{"compound": "orthorhombic NiSe4Sn", "space_group": "Imma", "method": "r2SCAN meta-GGA", "wavelength (dip in reflectance) [nm]": 490, "reflectance (dip in reflectance) [%]": 30}
{"compound": "monoclinic Cl6HOsTl", "space_group": "Cm", "system": "Os-189 Moessbauer spectrometry", "method": "r2SCAN+rVV10", "isomer shift against a source of ¹⁸⁹Ir (Os) [mm/s]": 0.96}
{"compound": "orthorhombic AlB4H20N", "space_group": "Fddd", "method": "r2SCAN+rVV10", "quadrupole coupling size (Al) [MHz]": 4.94, "highest NQR line (Al) [MHz]": 1.48, "field gradient Vzz (B) [×10²¹ V/m²]": -1.10, "field gradient's asymmetry (B)": 0.41, "quadrupole coupling size (B) [MHz]": 1.08, "highest NQR line (B) [MHz]": 0.554}
{"compound": "(111)-oriented monoclinic MnNa2O8S2 surface", "space_group": "C2/c", "system": "Na termination above O, from the bulk band edges", "method": "HSE06 hybrid DFT", "surface ionization energy [eV]": 6.21}
{"compound": "SrO2", "space_group": "I4/mmm", "system": "+2% uniaxial strain along [100]", "method": "PBEsol+D3(BJ)", "calculated smallest direct gap [eV]": 2.661}
{"compound": "monoclinic CrMg2Nb2O8", "space_group": "C2/c", "method": "r2SCAN+U", "volume [Å³/atom]": 11.2}
{"compound": "(10-11)-oriented rhombohedral O6PtSr3Zn surface", "space_group": "R-3c", "system": "O termination above SrZn, from the bulk band edges", "method": "r2SCAN meta-GGA", "surface ionization energy [eV]": 4.16}
{"compound": "thortveitite-type In2O7Si2", "system": "oxygen self-interstitial, in the growth that favours it most", "method": "r2SCAN with HSE06 band edges", "formation energy with Fermi level at valence band top (charge +1) [eV]": 1.70, "formation energy with Fermi level at valence band top (charge 0) [eV]": 3.25, "formation energy with Fermi level at valence band top (charge -1) [eV]": 6.22, "formation energy with Fermi level at valence band top (charge -2) [eV]": 8.81}
{"compound": "cubic HfMgRhZn", "space_group": "F-43m", "method": "r2SCAN meta-GGA", "interband ε2 (3 eV)": 13, "interband ε2 (5 eV)": 13}
{"compound": "tetragonal O5Tl4W", "space_group": "I4", "method": "r2SCAN+U, of the electrons alone, at long wavelengths", "refractive index": 2.637, "birefringence": 0.051}
{"compound": "orthorhombic AsBiCa2O6", "space_group": "Cmc21", "method": "r2SCAN with HSE06 band edges", "p type limit above valence band [eV]": 0.66}
{"compound": "As2SeS2", "space_group": "R-3m", "method": "HSE06 hybrid DFT", "calculated layer band gap [eV]": 1.43}
{"compound": "Ta6Ni16Si7", "space_group": "Fm-3m", "method": "r2SCAN meta-GGA", "zero point swelling [% of volume]": 0.45, "volume at 300 K [Å³/atom]": 12.03, "density at 300 K [g/cm³]": 10.57, "static bulk modulus [GPa]": 248, "bulk modulus at 0 K [GPa]": 244, "bulk modulus at 300 K [GPa]": 239}
{"compound": "monoclinic Cu2MgSr8", "space_group": "C2/m", "method": "r2SCAN meta-GGA", "quadrupole coupling size (Cu) [MHz]": 3.92, "highest NQR line (Cu) [MHz]": 2.16}
{"compound": "monoclinic Ga6O14Sr5", "space_group": "P21/c", "method": "r2SCAN meta-GGA", "net moment [μB/atom]": 0.00}
{"compound": "tetragonal Ba4FIn2", "space_group": "I4/mmm", "method": "r2SCAN meta-GGA", "log moment slope with log volume": 2.66, "hydrostatic bulk modulus [GPa]": 23.2}